{"formula": "Be7Si2O11", "sg": "Pna2_1", "xc": "r²SCAN", "volume of the conventional unit cell [Å³]": 1299, "number of formula units Z": 8, "volume per atom [Å³]": 8.120}
{"formula": "BaSrMgIn", "sg": "F-43m", "xc": "MACE-MPA-0 (machine-learned potential)", "volume of the conventional unit cell (Z = 4) [Å³]": 590.5}